{"compound": "B6 Bi1 Fe1 O18 Sr6", "space_group": "R3̄, rhombohedral", "method": "r2SCAN+U", "entropy of lattice vibrations at 50 K [J/(mol K)]": 51, "entropy of lattice vibrations at 100 K [J/(mol K)]": 182, "entropy of lattice vibrations at 200 K [J/(mol K)]": 435, "entropy of lattice vibrations at 298 K [J/(mol K)]": 634, "entropy of lattice vibrations at 600 K [J/(mol K)]": 1072, "entropy of lattice vibrations at 1000 K [J/(mol K)]": 1443}
{"compound": "Ca2 O20 Si8 Th1", "space_group": "I422, tetragonal", "method": "r²SCAN", "entropy of lattice vibrations at 50 K [J/(mol K)]": 40, "entropy of lattice vibrations at 100 K [J/(mol K)]": 130, "entropy of lattice vibrations at 200 K [J/(mol K)]": 329, "entropy of lattice vibrations at 298 K [J/(mol K)]": 505, "entropy of lattice vibrations at 600 K [J/(mol K)]": 918, "entropy of lattice vibrations at 1000 K [J/(mol K)]": 1274}
{"compound": "N3 Na1 Si2", "space_group": "Cmc2₁, orthorhombic", "method": "r²SCAN", "entropy of lattice vibrations at 50 K [J/(mol K)]": 1.2, "entropy of lattice vibrations at 100 K [J/(mol K)]": 10.2, "entropy of lattice vibrations at 200 K [J/(mol K)]": 40.8, "entropy of lattice vibrations at 298 K [J/(mol K)]": 71.4, "entropy of lattice vibrations at 600 K [J/(mol K)]": 148.8, "entropy of lattice vibrations at 1000 K [J/(mol K)]": 217.8}
{"compound": "Rh1 Si1", "space_group": "P2₁/c, monoclinic", "method": "r²SCAN", "entropy of lattice vibrations at 50 K [J/(mol K)]": 2.4, "entropy of lattice vibrations at 100 K [J/(mol K)]": 11.6, "entropy of lattice vibrations at 200 K [J/(mol K)]": 32.4, "entropy of lattice vibrations at 298 K [J/(mol K)]": 48.8, "entropy of lattice vibrations at 600 K [J/(mol K)]": 81.4, "entropy of lattice vibrations at 1000 K [J/(mol K)]": 106.4}
{"compound": "Ba2MnZn2As2O2", "space_group": "I4/mmm", "method": "r²SCAN", "entropy of lattice vibrations at 50 K [J/(mol K)]": 35.1, "entropy of lattice vibrations at 100 K [J/(mol K)]": 108.9, "entropy of lattice vibrations at 200 K [J/(mol K)]": 227.7, "entropy of lattice vibrations at 298 K [J/(mol K)]": 308.7, "entropy of lattice vibrations at 600 K [J/(mol K)]": 459.9, "entropy of lattice vibrations at 1000 K [J/(mol K)]": 573.3}
{"compound": "MgHgS2", "space_group": "Pmc21", "method": "r²SCAN", "entropy of lattice vibrations at 50 K [J/(mol K)]": 26.8, "entropy of lattice vibrations at 100 K [J/(mol K)]": 55.6, "entropy of lattice vibrations at 200 K [J/(mol K)]": 103.6, "entropy of lattice vibrations at 298 K [J/(mol K)]": 138.4, "entropy of lattice vibrations at 600 K [J/(mol K)]": 204.8, "entropy of lattice vibrations at 1000 K [J/(mol K)]": 254.8}
{"compound": "K3BP2", "space_group": "C2/c", "method": "r2SCAN+rVV10", "entropy of lattice vibrations at 50 K [J/(mol K)]": 30.6, "entropy of lattice vibrations at 100 K [J/(mol K)]": 84.6, "entropy of lattice vibrations at 200 K [J/(mol K)]": 160.8, "entropy of lattice vibrations at 298 K [J/(mol K)]": 211.8, "entropy of lattice vibrations at 600 K [J/(mol K)]": 308.4, "entropy of lattice vibrations at 1000 K [J/(mol K)]": 382.8}
{"compound": "Br3 Sc1", "space_group": "R3̄, rhombohedral", "method": "r2SCAN+rVV10", "entropy of lattice vibrations at 50 K [J/(mol K)]": 28.0, "entropy of lattice vibrations at 100 K [J/(mol K)]": 68.0, "entropy of lattice vibrations at 200 K [J/(mol K)]": 124.8, "entropy of lattice vibrations at 298 K [J/(mol K)]": 162.0, "entropy of lattice vibrations at 600 K [J/(mol K)]": 230.0, "entropy of lattice vibrations at 1000 K [J/(mol K)]": 280.8, "expt.": "standard entropy 155 J/(mol K)"}
{"compound": "Al1 In1 Mn1 S4", "space_group": "I4̄, tetragonal", "method": "r²SCAN", "entropy of lattice vibrations at 50 K [J/(mol K)]": 22.4, "entropy of lattice vibrations at 100 K [J/(mol K)]": 65.1, "entropy of lattice vibrations at 200 K [J/(mol K)]": 142.1, "entropy of lattice vibrations at 298 K [J/(mol K)]": 200.9, "entropy of lattice vibrations at 600 K [J/(mol K)]": 315.0, "entropy of lattice vibrations at 1000 K [J/(mol K)]": 401.8}
{"compound": "Cd1 O2 Zn1", "space_group": "Pmn2₁, orthorhombic", "method": "r²SCAN", "entropy of lattice vibrations at 50 K [J/(mol K)]": 14.0, "entropy of lattice vibrations at 100 K [J/(mol K)]": 35.6, "entropy of lattice vibrations at 200 K [J/(mol K)]": 73.6, "entropy of lattice vibrations at 298 K [J/(mol K)]": 104.0, "entropy of lattice vibrations at 600 K [J/(mol K)]": 166.8, "entropy of lattice vibrations at 1000 K [J/(mol K)]": 216.4}
{"compound": "Cd1 Ga4 Sb4 Se1", "space_group": "R3m, rhombohedral", "method": "r2SCAN+rVV10", "entropy of lattice vibrations at 50 K [J/(mol K)]": 66, "entropy of lattice vibrations at 100 K [J/(mol K)]": 159, "entropy of lattice vibrations at 200 K [J/(mol K)]": 299, "entropy of lattice vibrations at 298 K [J/(mol K)]": 392, "entropy of lattice vibrations at 600 K [J/(mol K)]": 562, "entropy of lattice vibrations at 1000 K [J/(mol K)]": 688}
{"compound": "wurtzite AlAs", "space_group": "P6₃mc, hexagonal", "method": "r²SCAN", "entropy of lattice vibrations at 50 K [J/(mol K)]": 4.4, "entropy of lattice vibrations at 100 K [J/(mol K)]": 15.4, "entropy of lattice vibrations at 200 K [J/(mol K)]": 36.8, "entropy of lattice vibrations at 298 K [J/(mol K)]": 53.4, "entropy of lattice vibrations at 600 K [J/(mol K)]": 85.8, "entropy of lattice vibrations at 1000 K [J/(mol K)]": 110.8, "expt.": "AlAs (cubic, F-43m): standard entropy 60.2 J/(mol K) (298 K)"}
{"compound": "Ca2 Se3 Sn1", "space_group": "P3̄m1, trigonal", "method": "r2SCAN+rVV10", "entropy of lattice vibrations at 50 K [J/(mol K)]": 31.2, "entropy of lattice vibrations at 100 K [J/(mol K)]": 91.2, "entropy of lattice vibrations at 200 K [J/(mol K)]": 178.8, "entropy of lattice vibrations at 298 K [J/(mol K)]": 235.2, "entropy of lattice vibrations at 600 K [J/(mol K)]": 337.8, "entropy of lattice vibrations at 1000 K [J/(mol K)]": 413.4}
{"compound": "Ga2 O9 V4", "space_group": "C2/c, monoclinic", "method": "r2SCAN+U", "entropy of lattice vibrations at 50 K [J/(mol K)]": 8, "entropy of lattice vibrations at 100 K [J/(mol K)]": 39, "entropy of lattice vibrations at 200 K [J/(mol K)]": 141, "entropy of lattice vibrations at 298 K [J/(mol K)]": 240, "entropy of lattice vibrations at 600 K [J/(mol K)]": 464, "entropy of lattice vibrations at 1000 K [J/(mol K)]": 645}
{"compound": "Cu1 F6 Sn1", "space_group": "C2/c, monoclinic", "method": "r²SCAN", "entropy of lattice vibrations at 50 K [J/(mol K)]": 16.8, "entropy of lattice vibrations at 100 K [J/(mol K)]": 56.8, "entropy of lattice vibrations at 200 K [J/(mol K)]": 135.2, "entropy of lattice vibrations at 298 K [J/(mol K)]": 196.8, "entropy of lattice vibrations at 600 K [J/(mol K)]": 322.4, "entropy of lattice vibrations at 1000 K [J/(mol K)]": 421.6}
{"compound": "Cu2 Hg1 Se4 Si1", "space_group": "I4̄2m, tetragonal", "method": "r²SCAN", "entropy of lattice vibrations at 50 K [J/(mol K)]": 53.6, "entropy of lattice vibrations at 100 K [J/(mol K)]": 126.4, "entropy of lattice vibrations at 200 K [J/(mol K)]": 235.2, "entropy of lattice vibrations at 298 K [J/(mol K)]": 307.2, "entropy of lattice vibrations at 600 K [J/(mol K)]": 442.4, "entropy of lattice vibrations at 1000 K [J/(mol K)]": 543.2}
{"compound": "AlSiO3(OH)", "space_group": "P21/c", "method": "r²SCAN", "entropy of lattice vibrations at 50 K [J/(mol K)]": 0.7, "entropy of lattice vibrations at 100 K [J/(mol K)]": 6.3, "entropy of lattice vibrations at 200 K [J/(mol K)]": 30.8, "entropy of lattice vibrations at 298 K [J/(mol K)]": 61.6, "entropy of lattice vibrations at 600 K [J/(mol K)]": 144.2, "entropy of lattice vibrations at 1000 K [J/(mol K)]": 220.5}
{"compound": "Ce1 Rb2 S6 Sc2", "space_group": "C2/m, monoclinic", "method": "r2SCAN+rVV10", "entropy of lattice vibrations at 50 K [J/(mol K)]": 41, "entropy of lattice vibrations at 100 K [J/(mol K)]": 120, "entropy of lattice vibrations at 200 K [J/(mol K)]": 258, "entropy of lattice vibrations at 298 K [J/(mol K)]": 355, "entropy of lattice vibrations at 600 K [J/(mol K)]": 540, "entropy of lattice vibrations at 1000 K [J/(mol K)]": 678}
{"compound": "Ca3 Mg1 O4", "space_group": "Cmmm, orthorhombic", "method": "r²SCAN", "entropy of lattice vibrations at 50 K [J/(mol K)]": 4.0, "entropy of lattice vibrations at 100 K [J/(mol K)]": 27.2, "entropy of lattice vibrations at 200 K [J/(mol K)]": 96.0, "entropy of lattice vibrations at 298 K [J/(mol K)]": 156.0, "entropy of lattice vibrations at 600 K [J/(mol K)]": 281.6, "entropy of lattice vibrations at 1000 K [J/(mol K)]": 380.0}
{"compound": "La3NiInS7", "space_group": "P63", "method": "r²SCAN", "entropy of lattice vibrations at 50 K [J/(mol K)]": 47, "entropy of lattice vibrations at 100 K [J/(mol K)]": 138, "entropy of lattice vibrations at 200 K [J/(mol K)]": 292, "entropy of lattice vibrations at 298 K [J/(mol K)]": 398, "entropy of lattice vibrations at 600 K [J/(mol K)]": 600, "entropy of lattice vibrations at 1000 K [J/(mol K)]": 751}
{"compound": "La1 O6 Pt1 Sr2", "space_group": "P2₁/c, monoclinic", "method": "r²SCAN", "entropy of lattice vibrations at 50 K [J/(mol K)]": 24, "entropy of lattice vibrations at 100 K [J/(mol K)]": 77, "entropy of lattice vibrations at 200 K [J/(mol K)]": 176, "entropy of lattice vibrations at 298 K [J/(mol K)]": 254, "entropy of lattice vibrations at 600 K [J/(mol K)]": 412, "entropy of lattice vibrations at 1000 K [J/(mol K)]": 535}
{"compound": "TeSe", "space_group": "P1", "method": "r2SCAN+rVV10", "entropy of lattice vibrations at 50 K [J/(mol K)]": 18.0, "entropy of lattice vibrations at 100 K [J/(mol K)]": 41.0, "entropy of lattice vibrations at 200 K [J/(mol K)]": 71.6, "entropy of lattice vibrations at 298 K [J/(mol K)]": 90.6, "entropy of lattice vibrations at 600 K [J/(mol K)]": 125.0, "entropy of lattice vibrations at 1000 K [J/(mol K)]": 150.4}
{"compound": "BaV(SO4)2", "space_group": "R-3", "method": "r2SCAN+U", "entropy of lattice vibrations at 50 K [J/(mol K)]": 19, "entropy of lattice vibrations at 100 K [J/(mol K)]": 66, "entropy of lattice vibrations at 200 K [J/(mol K)]": 154, "entropy of lattice vibrations at 298 K [J/(mol K)]": 224, "entropy of lattice vibrations at 600 K [J/(mol K)]": 384, "entropy of lattice vibrations at 1000 K [J/(mol K)]": 523}
{"compound": "Al1 B1 Ba1 F2 O3", "space_group": "P6₃/m, hexagonal", "method": "r²SCAN", "entropy of lattice vibrations at 50 K [J/(mol K)]": 12.8, "entropy of lattice vibrations at 100 K [J/(mol K)]": 44.0, "entropy of lattice vibrations at 200 K [J/(mol K)]": 103.2, "entropy of lattice vibrations at 298 K [J/(mol K)]": 152.8, "entropy of lattice vibrations at 600 K [J/(mol K)]": 263.2, "entropy of lattice vibrations at 1000 K [J/(mol K)]": 356.8}
{"compound": "h-YMnO₃", "space_group": "P6₃cm, hexagonal", "method": "r2SCAN+U", "entropy of lattice vibrations at 50 K [J/(mol K)]": 4.0, "entropy of lattice vibrations at 100 K [J/(mol K)]": 19.0, "entropy of lattice vibrations at 200 K [J/(mol K)]": 57.5, "entropy of lattice vibrations at 298 K [J/(mol K)]": 92.5, "entropy of lattice vibrations at 600 K [J/(mol K)]": 168.5, "entropy of lattice vibrations at 1000 K [J/(mol K)]": 229.5}
{"compound": "Co1 La4 Li1 O8", "space_group": "Cmmm, orthorhombic", "method": "r2SCAN+U", "entropy of lattice vibrations at 50 K [J/(mol K)]": 27, "entropy of lattice vibrations at 100 K [J/(mol K)]": 94, "entropy of lattice vibrations at 200 K [J/(mol K)]": 228, "entropy of lattice vibrations at 298 K [J/(mol K)]": 333, "entropy of lattice vibrations at 600 K [J/(mol K)]": 553, "entropy of lattice vibrations at 1000 K [J/(mol K)]": 725}
{"compound": "Fe13 Ge3", "space_group": "Pm3̄m, cubic", "method": "r²SCAN", "entropy of lattice vibrations at 50 K [J/(mol K)]": 32, "entropy of lattice vibrations at 100 K [J/(mol K)]": 128, "entropy of lattice vibrations at 200 K [J/(mol K)]": 320, "entropy of lattice vibrations at 298 K [J/(mol K)]": 461, "entropy of lattice vibrations at 600 K [J/(mol K)]": 728, "entropy of lattice vibrations at 1000 K [J/(mol K)]": 928}
{"compound": "Co1 Cr1 Fe1 O4", "space_group": "Imma, orthorhombic", "method": "r2SCAN+U", "entropy of lattice vibrations at 50 K [J/(mol K)]": 3.5, "entropy of lattice vibrations at 100 K [J/(mol K)]": 19.6, "entropy of lattice vibrations at 200 K [J/(mol K)]": 68.6, "entropy of lattice vibrations at 298 K [J/(mol K)]": 114.8, "entropy of lattice vibrations at 600 K [J/(mol K)]": 219.1, "entropy of lattice vibrations at 1000 K [J/(mol K)]": 303.8}
{"compound": "Ba1 Ca1 Si1", "space_group": "P4/nmm, tetragonal", "method": "r²SCAN", "entropy of lattice vibrations at 50 K [J/(mol K)]": 19.5, "entropy of lattice vibrations at 100 K [J/(mol K)]": 47.7, "entropy of lattice vibrations at 200 K [J/(mol K)]": 90.3, "entropy of lattice vibrations at 298 K [J/(mol K)]": 118.2, "entropy of lattice vibrations at 600 K [J/(mol K)]": 169.2, "entropy of lattice vibrations at 1000 K [J/(mol K)]": 207.0}
{"compound": "F6 Ni1 V1", "space_group": "P1̄, triclinic", "method": "r2SCAN+U", "entropy of lattice vibrations at 50 K [J/(mol K)]": 10.4, "entropy of lattice vibrations at 100 K [J/(mol K)]": 42.4, "entropy of lattice vibrations at 200 K [J/(mol K)]": 114.4, "entropy of lattice vibrations at 298 K [J/(mol K)]": 174.4, "entropy of lattice vibrations at 600 K [J/(mol K)]": 298.4, "entropy of lattice vibrations at 1000 K [J/(mol K)]": 396.8}
{"compound": "As2 Au1 Cu1 Na4", "space_group": "C2/m, monoclinic", "method": "r²SCAN", "entropy of lattice vibrations at 50 K [J/(mol K)]": 42.4, "entropy of lattice vibrations at 100 K [J/(mol K)]": 120.0, "entropy of lattice vibrations at 200 K [J/(mol K)]": 235.2, "entropy of lattice vibrations at 298 K [J/(mol K)]": 310.4, "entropy of lattice vibrations at 600 K [J/(mol K)]": 446.4, "entropy of lattice vibrations at 1000 K [J/(mol K)]": 548.0}
{"compound": "Nb2 Ni1 S4 Se2", "space_group": "C2/m, monoclinic", "method": "r2SCAN+rVV10", "entropy of lattice vibrations at 50 K [J/(mol K)]": 19.8, "entropy of lattice vibrations at 100 K [J/(mol K)]": 69.3, "entropy of lattice vibrations at 200 K [J/(mol K)]": 169.2, "entropy of lattice vibrations at 298 K [J/(mol K)]": 244.8, "entropy of lattice vibrations at 600 K [J/(mol K)]": 392.4, "entropy of lattice vibrations at 1000 K [J/(mol K)]": 504.9}